[DFT-r2SCAN] In2AlAs3 (space group Pm): unit cell volume = 317.3 Å³, number of formula units Z = 2
[DFT-PBE] ScAuGe (space group P63mc): unit cell volume (Z = 2) = 114.2 Å³